Simulation summary

At the DFT (r2SCAN) level, CuSc3Se (space group Cmcm, No. 63) shows an enthalpy of formation of -0.77 eV atom⁻¹. At the r²SCAN+rVV10 level, Br9Cs3Ho2 (space group R-3c, No. 167) shows an enthalpy of formation of -2.17 eV atom⁻¹. According to DFT (r2SCAN), Cu3SSe2 (space group Cmcm, No. 63) has an enthalpy of formation of -0.24 eV atom⁻¹. At the DFT (r2SCAN) level, MnTi (space group Pm-3m, No. 221) shows an enthalpy of formation of -0.12 eV atom⁻¹.